r²SCAN run on BiIn2WO8 in Cmmm finished: electrons per atom (filled shells, Bi 6s) = 1.5, band centre from the Fermi level (filled shells, Bi 6s) = -8.88 eV, electrons per atom (filled shells, Bi 6p) = 1.1, band centre from the Fermi level (filled shells, Bi 6p) = -4.91 eV, electrons per atom (filled shells, In 5s) = 0.5, band centre from the Fermi level (filled shells, In 5s) = -6.05 eV
r²SCAN run on Hf₃Au₄Al₂ in C2/m finished: electrons per atom (filled shells, Hf 5d) = 3.1, band centre from the Fermi level (filled shells, Hf 5d) = -2.66 eV, electrons per atom (filled shells, Au 5d) = 9.5, band centre from the Fermi level (filled shells, Au 5d) = -5.60 eV, electrons per atom (filled shells, Al 3p) = 2.6, band centre from the Fermi level (filled shells, Al 3p) = -3.66 eV
r²SCAN run on ScRh4CuAl2 in P4/mmm finished: electrons per atom (filled shells, Sc 3d) = 1.8, band centre from the Fermi level (filled shells, Sc 3d) = -2.81 eV, electrons per atom (filled shells, Rh 4d) = 8.5, band centre from the Fermi level (filled shells, Rh 4d) = -2.54 eV, electrons per atom (filled shells, Cu 3d) = 9.7, band centre from the Fermi level (filled shells, Cu 3d) = -2.36 eV
r2SCAN+U+rVV10 run on NH4MnPO4·H2O in Pmn21 finished: electrons per atom (filled shells, P 3p) = 1.1, band centre from the valence band top (filled shells, P 3p) = -6.05 eV, electrons per atom (filled shells, O 2p) = 5.1, band centre from the valence band top (filled shells, O 2p) = -4.18 eV
r²SCAN run on ordered Mg₂Sn₀.₇₅Ge₀.₂₅ in Pm3̄m finished: electrons per atom (filled shells, Sn 5s) = 1.7, band centre from the valence band top (filled shells, Sn 5s) = -7.80 eV, electrons per atom (filled shells, Sn 5p) = 4.7, band centre from the valence band top (filled shells, Sn 5p) = -2.36 eV, electrons per atom (filled shells, Ge 4s) = 1.7, band centre from the valence band top (filled shells, Ge 4s) = -8.77 eV
r²SCAN run on Y₃MgCu₃ in Cmcm finished: electrons per atom (filled shells, Y 4d) = 2.2, band centre from the Fermi level (filled shells, Y 4d) = -1.75 eV, electrons per atom (filled shells, Cu 3d) = 9.7, band centre from the Fermi level (filled shells, Cu 3d) = -3.30 eV
r²SCAN run on La₄Ge₂Sb in I4̄2d finished: electrons per atom (filled shells, La 5d) = 2.0, band centre from the Fermi level (filled shells, La 5d) = -2.07 eV, electrons per atom (filled shells, La 4f) = 0.1, band centre from the Fermi level (filled shells, La 4f) = -1.49 eV, electrons per atom (filled shells, Ge 4s) = 1.4, band centre from the Fermi level (filled shells, Ge 4s) = -7.81 eV
r2SCAN+U+rVV10 run on Cs₂RbMn₃Cl₉ in R3̄m finished: electrons per atom (filled shells, Cl 3p) = 5.7, band centre from the valence band top (filled shells, Cl 3p) = -2.18 eV
r²SCAN run on CaY2S3 in Immm finished: electrons per atom (filled shells, Y 4d) = 2.2, electrons per atom (filled shells, S 3p) = 4.9, band centre from the Fermi level (filled shells, S 3p) = -5.29 eV
r²SCAN run on CaCu2SnS4 in I-42m finished: electrons per atom (filled shells, Cu 3d) = 9.8, band centre from the valence band top (filled shells, Cu 3d) = -1.58 eV, electrons per atom (filled shells, Sn 5s) = 1.2, band centre from the valence band top (filled shells, Sn 5s) = -9.12 eV, electrons per atom (filled shells, Sn 5p) = 2.0, electrons per atom (filled shells, S 3p) = 4.9
r2SCAN+rVV10 run on Ag₂AuTe₂ in C2/m finished: electrons per atom (filled shells, Te 5p) = 4.5, band centre from the Fermi level (filled shells, Te 5p) = -3.27 eV
r²SCAN run on Ba₃(SeO₃)₂Br₂ in C2/c finished: electrons per atom (filled shells, Ba 5p) = 5.9, band centre from the valence band top (filled shells, Ba 5p) = -10.82 eV, electrons per atom (filled shells, Se 4p) = 2.1, band centre from the valence band top (filled shells, Se 4p) = -4.61 eV, electrons per atom (filled shells, Br 4p) = 5.8, band centre from the valence band top (filled shells, Br 4p) = -1.30 eV
r2SCAN+U run on RbTl₂PuCl₆ in P2₁/c finished: electrons per atom (filled shells, Pu 5f) = 5.2, band centre from the valence band top (filled shells, Pu 5f) = -0.55 eV, electrons per atom (filled shells, Cl 3p) = 5.5, band centre from the valence band top (filled shells, Cl 3p) = -2.67 eV
r2SCAN+rVV10 run on KHgICl₂ in P2₁/m finished: electrons per atom (filled shells, Cl 3p) = 5.7, band centre from the valence band top (filled shells, Cl 3p) = -1.57 eV
r²SCAN run on Gd₂W₃O₁₂ in C2/c finished: electrons per atom (filled shells, Gd 5d) = 1.1, band centre from the valence band top (filled shells, Gd 5d) = -2.93 eV, electrons per atom (filled shells, Gd 4f) = 7.0, band centre from the valence band top (filled shells, Gd 4f) = -2.11 eV, electrons per atom (filled shells, W 5d) = 3.1, band centre from the valence band top (filled shells, W 5d) = -3.77 eV
r2SCAN+U run on GeVF₄ in Pmn2₁ finished: electrons per atom (filled shells, F 2p) = 5.6, band centre from the valence band top (filled shells, F 2p) = -6.28 eV